Calculated properties

When triclinic C5H8LiNO4 [P1, triclinic] is calculated with r2SCAN+rVV10, the center-to-center distance between adjacent layers in the bulk is 7.47 Å and the nearest atom-pair distance across the interlayer gap is 1.82 Å.